r2SCAN+rVV10 gives Li<sub>2</sub>NiCl<sub>6</sub> [P-31m] a density of 2.82 g/cm³, an energy above competing phases of 179 meV/atom and a cohesive energy of 2.97 eV/atom.

DFT (r2SCAN) gives U<sub>2</sub>CoOs [C2] a density of 17.93 g/cm³, a cohesive energy of 6.05 eV/atom and a states at Fermi level of 0.92 per eV per atom.

DFT (PBEsol) predicts that Sc2GaO3(BO3) [P21/m] has a density of 3.87 g/cm³.

r2SCAN+rVV10 predicts that CsTlY2Te4 [P63/mmc] has a density of 5.85 g/cm³, an energy above competing phases of 1 meV/atom and a cohesive energy of 4.19 eV/atom.

r2SCAN+U predicts that K3CrF6 [Fm-3m] has a density of 2.84 g/cm³ and an energy above competing phases of 28 meV/atom.

DFT (r2SCAN) predicts that NaTmPb<sub>2</sub> [P4/mmm] has a density of 9.08 g/cm³, an energy above competing phases of 69 meV/atom and a states at Fermi level of 0.52 per eV per atom.

DFT (r2SCAN) gives Li2AuN3 [R-3m] a density of 6.36 g/cm³, a cohesive energy of 3.79 eV/atom and a states at Fermi level of 0.277 per eV per atom.

r2SCAN+rVV10 gives K<sub>2</sub>SnO<sub>2</sub> [P2<sub>1</sub>2<sub>1</sub>2<sub>1</sub>] a density of 3.59 g/cm³, an energy above competing phases of -11 meV/atom and a cohesive energy of 3.80 eV/atom.

DFT (PBE) predicts that Y3Ni4B4C3 [I4/mmm] has a density of 5.94 g/cm³, an energy above competing phases of 0 meV/atom, a cohesive energy of 6.25 eV/atom and a states at Fermi level of 0.31 per eV per atom.

DFT (PBE) predicts that LuTa<sub>4</sub>B<sub>5</sub> [Cmcm] has a density of 12.76 g/cm³, an energy above competing phases of 23 meV/atom, a cohesive energy of 7.53 eV/atom and a states at Fermi level of 0.35 per eV per atom.

r2SCAN+rVV10 predicts that EuLi₄Sb₂ [R-3m] has a density of 4.51 g/cm³, an energy above competing phases of 3 meV/atom, a cohesive energy of 2.96 eV/atom and a states at Fermi level of 0.13 per eV per atom.

DFT (r2SCAN) gives VB<sub>3</sub>O<sub>7</sub> [P1] a density of 2.42 g/cm³ and a cohesive energy of 6.40 eV/atom.

DFT (r2SCAN) predicts that LiSc2O3 [Immm] has a density of 3.91 g/cm³, a cohesive energy of 6.23 eV/atom and a states at Fermi level of 0.255 per eV per atom.

DFT (r2SCAN) gives La3TlC [Pm-3m] a density of 7.29 g/cm³, a cohesive energy of 4.72 eV/atom and a states at Fermi level of 0.55 per eV per atom.

DFT (r2SCAN) predicts that Cu2BeSiSe4 [I-4] has a density of 5.07 g/cm³, an energy above competing phases of 2 meV/atom and a cohesive energy of 3.81 eV/atom.

r2SCAN+rVV10 predicts that BaIn<sub>2</sub>Br<sub>4</sub> [I-42d] has a density of 4.91 g/cm³, an energy above competing phases of 43 meV/atom and a cohesive energy of 3.40 eV/atom.

DFT (r2SCAN) predicts that Mn3Co6Sn2Te [Immm] has a density of 9.20 g/cm³, a cohesive energy of 4.01 eV/atom and a states at Fermi level of 0.216 per eV per atom.

DFT (r2SCAN) predicts that U<sub>5</sub>ON<sub>3</sub> [P3m1] has a density of 15.41 g/cm³, an energy above competing phases of 61 meV/atom, a cohesive energy of 6.51 eV/atom and a states at Fermi level of 1.02 per eV per atom.

r2SCAN+D4 gives α-P<sub>4</sub>S<sub>4</sub> a density of 2.23 g/cm³ and an energy above competing phases of 26 meV/atom. Measurements on P4S4 (C2/c) find a density of 2.26 g/cm³ (α).

DFT (r2SCAN) gives ScF3 [P6/mmm] a density of 2.37 g/cm³, an energy above competing phases of 9 meV/atom and a cohesive energy of 5.91 eV/atom. As measured, ScF3 (Pm-3m) has a cohesive energy of 5.86 eV per atom (heats of formation). As measured, ScF3 (rhombohedral) has a density of 2.5 g/cm³.

r2SCAN+rVV10 predicts that Cs<sub>3</sub>Zn<sub>4</sub>Sb<sub>5</sub>O<sub>18</sub> [C2/m] has a density of 4.87 g/cm³ and a cohesive energy of 4.15 eV/atom.

r2SCAN+D4 gives GaNbCl6 [R-3] a density of 2.86 g/cm³ and an energy above competing phases of 130 meV/atom.

DFT (PBEsol) gives KCu<sub>3</sub>Se<sub>3</sub> [Pm-3n] a density of 5.13 g/cm³ and a states at Fermi level of 0.66 per eV per atom.

DFT (r2SCAN) gives NaAl(AsO4)F [C2/c] a density of 3.91 g/cm³, an energy above competing phases of -43 meV/atom and a cohesive energy of 4.92 eV/atom. Experimentally, it has a density of 3.9 g/cm³ (durangite, single crystal, approximate, from specific gravity).